Computed values

HSE06 hybrid DFT predicts that Ti3Pd5 (P4/mmm, #123) has a conventional cell volume (8 atoms) of 122.3 Å³.
DFT (PBEsol) predicts that IrAu7 (Fm-3m, #225) has a volume of the unit cell of 530.5 Å³ and a number of formula units Z of 4.
MACE-MPA-0 (machine-learned potential) gives Ti3Au5 (P4/mmm, #123) a unit cell volume of 138.1 Å³ and a number of formula units Z of 1.
SevenNet-l3i5 (machine-learned potential) gives TiRuO3 (R-3, #148) (remark: doubtful: it relaxed to a cell whose proportions differ from the given one's by over 8%) a unit cell volume (hexagonal axes) of 314.6 Å³, a number of formula units Z of 6 and a volume per atom of 10.49 Å³.
r²SCAN+U gives GaTiO3 (Pca21, #29) a cell volume (Z = 16) of 980.8 Å³.
PET-OMat-S (machine-learned potential) gives V2In (I4/mmm) a unit cell volume of 97.51 Å³ and a number of atoms in the cell of 6.
DFT (PBE) gives Ti3C2Si MAX phase a cell volume of 145.0 Å³, a number of formula units Z of 2 and a volume per atom of 12.09 Å³.
DFT (PBEsol) predicts that Nb3SnC (Cmcm, #63) has a volume of the conventional unit cell of 317.8 Å³, a number of formula units Z of 4 and a volume per atom of 15.89 Å³.
DFT (PBEsol) gives BaScMg (Imma, #74) a unit cell volume of 393.7 Å³ and a number of formula units Z of 4.
r²SCAN+rVV10 gives NaNb2O4 (Pnnm) a unit cell volume of 175.0 Å³ and a number of formula units Z of 2.
r2SCAN meta-GGA gives BaMg7Cd2 (P6/mmm, #191) a unit cell volume of 255.1 Å³ and a number of atoms in the cell of 10.
MACE-MPA-0 (machine-learned potential) predicts that ScAl2P6 (P6/mmm) (remark: doubtful: it relaxed to a cell whose proportions differ from the given one's by over 8%) has a unit cell volume (9 atoms) of 172.7 Å³.